In3AlAs4 (P3m1), +0.75% biaxial strain in the (0001) plane / DFT-PBEsol (remark: without LO-TO splitting) / highest zone-center phonon frequency: 342 cm-1